Simulation summary

We ran r²SCAN on TaV4 (space group R-3m, no. 166) (remark: doubtful) and found that its Drude plasma energy ħω_p along the c axis is 6.070 eV.